YAu4 in I4/mmm by DFT-HSE06 → volume of the unit cell 203.8 Å³, number of formula units Z 2
Pd4ZnO8 in R-3m by DFT-PBEsol → volume of the unit cell (hexagonal axes, 39 atoms) 482.9 Å³